crystal	space group	theory	result	measured
Mg2IrBi	P4/mmm	r2SCAN	energy above the convex hull 95 meV atom⁻¹; cohesive energy (E_coh) 3.45 eV atom⁻¹; electronic DOS g(EF) 0.33 per eV per atom; γ_band 3.12 mJ/(mol K²); ρ 9.08 g cm⁻³; spin-orbit-corrected formation energy per atom -0.216 eV atom⁻¹	-
intermetallic Dy5Pd2In4	No. 55	r2SCAN	energy above the convex hull 0.0 meV atom⁻¹; electronic DOS g(EF) 0.60 per eV per atom; γ_band 15.5 mJ/(mol K²); ρ 9.31 g cm⁻³	-
intermetallic Y2Ir3Al9	No. 63	r2SCAN	energy above the convex hull 0.0 meV atom⁻¹; cohesive energy (E_coh) 5.37 eV atom⁻¹; electronic DOS g(EF) 0.31 per eV per atom; γ_band 10.2 mJ/(mol K²); ρ 7.14 g cm⁻³; spin-orbit-corrected formation energy per atom -0.935 eV atom⁻¹	-
zinc aluminum oxide Zn3Al24O40	No. 8	r2SCAN	energy above the convex hull 78 meV atom⁻¹; cohesive energy (E_coh) 6.10 eV atom⁻¹; electronic DOS g(EF) 0.14 per eV per atom; γ_band 21.4 mJ/(mol K²); ρ 3.92 g cm⁻³	-
intermetallic Sc11Ag4In9	No. 65	r2SCAN	energy above the convex hull 23 meV atom⁻¹; cohesive energy (E_coh) 3.69 eV atom⁻¹; electronic DOS g(EF) 0.58 per eV per atom; γ_band 32.9 mJ/(mol K²); ρ 6.28 g cm⁻³	-
tantalum niobium tungsten telluride TaNb2WTe8	No. 44	r2SCAN+rVV10	energy above the convex hull 30 meV atom⁻¹; cohesive energy (E_coh) 4.57 eV atom⁻¹; electronic DOS g(EF) 0.21 per eV per atom; γ_band 6.0 mJ/(mol K²); ρ 8.04 g cm⁻³; spin-orbit-corrected formation energy per atom -0.374 eV atom⁻¹	-
IrZnGa4	I4/mcm	r2SCAN	energy above the convex hull 38 meV atom⁻¹; cohesive energy (E_coh) 3.58 eV atom⁻¹; electronic DOS g(EF) 0.40 per eV per atom; γ_band 5.64 mJ/(mol K²); ρ 9.05 g cm⁻³; spin-orbit-corrected formation energy per atom -0.248 eV atom⁻¹	-
intermetallic YSc2Ru	No. 71	r2SCAN	energy above the convex hull 76 meV atom⁻¹; cohesive energy (E_coh) 4.92 eV atom⁻¹; electronic DOS g(EF) 0.90 per eV per atom; γ_band 8.48 mJ/(mol K²); ρ 5.19 g cm⁻³	-
intermetallic YNi2RhGa4	No. 166	r2SCAN	energy above the convex hull 91 meV atom⁻¹; cohesive energy (E_coh) 4.34 eV atom⁻¹; electronic DOS g(EF) 0.41 per eV per atom; γ_band 7.84 mJ/(mol K²); ρ 7.80 g cm⁻³	-
Fe12SiB5	No. 71	r2SCAN	energy above the convex hull 102 meV atom⁻¹; cohesive energy (E_coh) 5.24 eV atom⁻¹; electronic DOS g(EF) 0.60 per eV per atom; γ_band 25.2 mJ/(mol K²); ρ 7.18 g cm⁻³	-
lanthanum palladium antimonide La3Pd3Sb4	No. 220	r2SCAN+rVV10	energy above the convex hull 36 meV atom⁻¹; cohesive energy (E_coh) 4.85 eV atom⁻¹; electronic DOS g(EF) 0.72 per eV per atom; γ_band 17.1 mJ/(mol K²); ρ 8.14 g cm⁻³; spin-orbit-corrected formation energy per atom -1.129 eV atom⁻¹	-
chromium gallium germanide Cr6GaGe	No. 200	r2SCAN	energy above the convex hull 79 meV atom⁻¹; cohesive energy (E_coh) 3.43 eV atom⁻¹; electronic DOS g(EF) 0.48 per eV per atom; γ_band 9.04 mJ/(mol K²); ρ 7.20 g cm⁻³	-
La6Cu2Al	Immm	r2SCAN	energy above the convex hull 47 meV atom⁻¹; cohesive energy (E_coh) 4.03 eV atom⁻¹; electronic DOS g(EF) 1.22 per eV per atom; γ_band 25.83 mJ/(mol K²); ρ 6.04 g cm⁻³	-
intermetallic LaPdCd2	No. 63	r2SCAN	energy above the convex hull 0.0 meV atom⁻¹; cohesive energy (E_coh) 3.18 eV atom⁻¹; electronic DOS g(EF) 0.41 per eV per atom; γ_band 3.84 mJ/(mol K²); ρ 8.40 g cm⁻³	-
strontium palladium antimonide Sr3Pd4Sb4	No. 47	r2SCAN+rVV10	energy above the convex hull 10 meV atom⁻¹; cohesive energy (E_coh) 4.08 eV atom⁻¹; electronic DOS g(EF) 0.29 per eV per atom; γ_band 7.4 mJ/(mol K²); ρ 7.07 g cm⁻³; spin-orbit-corrected formation energy per atom -0.909 eV atom⁻¹	-
MnZn3	I4/mmm	r2SCAN	energy above the convex hull 20 meV atom⁻¹; cohesive energy (E_coh) 1.99 eV atom⁻¹; electronic DOS g(EF) 0.40 per eV per atom; γ_band 3.76 mJ/(mol K²); ρ 7.48 g cm⁻³	-
titanium gold zinc carbide Ti4AuZnC2	No. 187	r2SCAN	energy above the convex hull 56 meV atom⁻¹; cohesive energy (E_coh) 5.53 eV atom⁻¹; electronic DOS g(EF) 0.68 per eV per atom; γ_band 12.72 mJ/(mol K²); ρ 7.21 g cm⁻³; spin-orbit-corrected formation energy per atom -0.683 eV atom⁻¹	-
intermetallic V2Pd9Au	No. 123	r2SCAN	energy above the convex hull 0.0 meV atom⁻¹; cohesive energy (E_coh) 4.37 eV atom⁻¹; electronic DOS g(EF) 0.89 per eV per atom; γ_band 25.2 mJ/(mol K²); ρ 11.7 g cm⁻³; spin-orbit-corrected formation energy per atom -0.233 eV atom⁻¹	-
strontium ruthenium arsenide SrRuAs2	No. 129	r2SCAN	energy above the convex hull 78 meV atom⁻¹; cohesive energy (E_coh) 4.24 eV atom⁻¹; electronic DOS g(EF) 0.40 per eV per atom; γ_band 3.76 mJ/(mol K²); ρ 6.29 g cm⁻³	-
yttrium aluminum carbide YAlC	No. 63	r2SCAN+rVV10	energy above the convex hull 4 meV atom⁻¹; cohesive energy (E_coh) 5.79 eV atom⁻¹; electronic DOS g(EF) 0.12 per eV per atom; γ_band 0.87 mJ/(mol K²); ρ 4.35 g cm⁻³	-
intermetallic La2Mg16Al	No. 160	r2SCAN	energy above the convex hull 19 meV atom⁻¹; cohesive energy (E_coh) 2.14 eV atom⁻¹; electronic DOS g(EF) 0.29 per eV per atom; γ_band 13.1 mJ/(mol K²); ρ 2.50 g cm⁻³	-
Sr2NiRh4Sn3	P-4m2	r2SCAN	energy above the convex hull 58 meV atom⁻¹; cohesive energy (E_coh) 4.50 eV atom⁻¹; electronic DOS g(EF) 0.54 per eV per atom; γ_band 12.8 mJ/(mol K²); ρ 7.92 g cm⁻³; spin-orbit-corrected formation energy per atom -0.515 eV atom⁻¹	-
intermetallic BaIr2Zn	No. 160	r2SCAN	energy above the convex hull 28 meV atom⁻¹; cohesive energy (E_coh) 4.77 eV atom⁻¹; electronic DOS g(EF) 0.56 per eV per atom; γ_band 5.32 mJ/(mol K²); ρ 10.34 g cm⁻³; spin-orbit-corrected formation energy per atom -0.332 eV atom⁻¹	-
Hf2AsSe2	No. 166	r2SCAN+rVV10	energy above the convex hull 25 meV atom⁻¹; cohesive energy (E_coh) 5.74 eV atom⁻¹; electronic DOS g(EF) 0.28 per eV per atom; γ_band 3.25 mJ/(mol K²); ρ 8.59 g cm⁻³; spin-orbit-corrected formation energy per atom -1.368 eV atom⁻¹	-
Mg14NiSn	Amm2	r2SCAN	energy above the convex hull 83 meV atom⁻¹; cohesive energy (E_coh) 1.98 eV atom⁻¹; electronic DOS g(EF) 0.35 per eV per atom; γ_band 13.4 mJ/(mol K²); ρ 2.53 g cm⁻³; spin-orbit-corrected formation energy per atom 0.011 eV atom⁻¹	-
intermetallic Ba2Pd4AuBi3	No. 115	r2SCAN+rVV10	energy above the convex hull 28 meV atom⁻¹; cohesive energy (E_coh) 4.01 eV atom⁻¹; electronic DOS g(EF) 0.48 per eV per atom; γ_band 11.2 mJ/(mol K²); ρ 10.12 g cm⁻³; spin-orbit-corrected formation energy per atom -0.614 eV atom⁻¹	-
intermetallic Cu5Al3	No. 65	r2SCAN	energy above the convex hull 12 meV atom⁻¹; cohesive energy (E_coh) 4.00 eV atom⁻¹; electronic DOS g(EF) 0.18 per eV per atom; γ_band 3.36 mJ/(mol K²); ρ 6.64 g cm⁻³	-
La3P2S	No. 71	r2SCAN+rVV10	energy above the convex hull 0.0 meV atom⁻¹; cohesive energy (E_coh) 5.90 eV atom⁻¹; electronic DOS g(EF) 0.28 per eV per atom; γ_band 4.02 mJ/(mol K²); ρ 5.27 g cm⁻³	-
V2Ru3Pt	I41/amd	r2SCAN	energy above the convex hull 124 meV atom⁻¹; cohesive energy (E_coh) 5.88 eV atom⁻¹; electronic DOS g(EF) 1.16 per eV per atom; γ_band 16.38 mJ/(mol K²); ρ 12.11 g cm⁻³; spin-orbit-corrected formation energy per atom -0.234 eV atom⁻¹	-
La4Ni2Zn3	P2/m	r2SCAN	energy above the convex hull 2 meV atom⁻¹; cohesive energy (E_coh) 3.60 eV atom⁻¹; electronic DOS g(EF) 0.72 per eV per atom; γ_band 15.21 mJ/(mol K²); ρ 6.85 g cm⁻³	-
manganese silicide Mn5Si3	No. 65	r2SCAN	energy above the convex hull 121 meV atom⁻¹; cohesive energy (E_coh) 4.03 eV atom⁻¹; electronic DOS g(EF) 0.56 per eV per atom; γ_band 10.56 mJ/(mol K²); ρ 6.20 g cm⁻³	Mn5Si3 (P63/mcm): density 5.985 g/cm³ (X-ray)
copper aluminum silicide Cu6AlSi	No. 25	r2SCAN	energy above the convex hull 12 meV atom⁻¹; cohesive energy (E_coh) 4.08 eV atom⁻¹; electronic DOS g(EF) 0.27 per eV per atom; γ_band 5.20 mJ/(mol K²); ρ 7.66 g cm⁻³	-